Simulation summary

ZrAg3 (space group P6_3/mmc, #194) was studied in EAM (force field), where its unit cell volume equals 147.6 Å³ and its number of atoms in the cell equals 8.
Cu2Co3O5 (space group P3m1, #156) was studied in DFT-r2SCAN, where its cell volume V (Z = 1) equals 100.6 Å³ and its volume per atom equals 10.06 Å³.
Within DFT-PBEsol, GdAg2In (space group Pm-3m, #221) is found to have a unit-cell volume (Z = 4) of 340.8 Å³ and a volume per atom of 21.30 Å³.
Within LAK, ScZr3N (space group Pm-3m) is found to have a unit cell volume (5 atoms) of 99.15 Å³ and a volume per atom of 19.83 Å³.
Sb2O5 (antimony pentoxide) (space group C2/c, #15) was studied in DFT-r2SCAN, where its unit cell volume equals 321.7 Å³ and its number of formula units Z equals 4.
zircon-type scandium arsenate (space group I4_1/amd, #141) was studied in DFT-PBEsol, where its unit-cell volume (Z = 4) equals 278.5 Å³.
Within DFT-r2SCAN, MnZrNbN2 (space group P4/nmm, #129) is found to have a unit-cell volume of 119.9 Å³ and a number of atoms in the cell of 10.
Within DFT-HSE06, orthoferrite SmFeO3 (space group Pnma) is found to have a volume of the conventional unit cell (Z = 4) of 232.2 Å³.
Within r2SCAN+rVV10, BiSb2As (space group P4mm) is found to have a unit cell volume of 116.2 Å³ and a number of atoms in the cell of 4.
Within r2SCAN+rVV10, BaSr3Cu2 (space group C2/m, #12) is found to have a cell volume V of 944.9 Å³, a number of atoms in the cell of 24 and a volume per atom of 39.37 Å³.
RbSr2O6I (space group R-3, #148) was studied in DFT-PBEsol, where its unit-cell volume (hexagonal axes, 30 atoms) equals 492.1 Å³ and its volume per atom equals 16.40 Å³.
Within PET-OMat-S (machine-learned potential), Ru2NiGa (space group P4/mmm, #123) is found to have a cell volume of 52.42 Å³ and a number of formula units Z of 1.
BaYCo2O5 (space group P1, #1) was studied in r2SCAN+U, where its cell volume equals 228.1 Å³ and its number of atoms in the cell equals 18.
Within DFT-PBEsol, BeCd5Te6 (space group P3m1, #156) is found to have a cell volume of 382.8 Å³ and a number of atoms in the cell of 12.
Within PET-OMat-S (machine-learned potential), Pt4GeSi3 (space group Pm, #6) is found to have a cell volume of 125.6 Å³ and a number of formula units Z of 1.
Ba8In2Ga (space group P-1, #2) was studied in DFT-r2SCAN, where its cell volume equals 989.6 Å³ and its number of atoms in the cell equals 22.